First-principles data

orthorhombic Co$_{5}$MgY$_{12}$ (100) surface (space group Immm, no. 71) / DFT-r2SCAN / work function 3.0 eV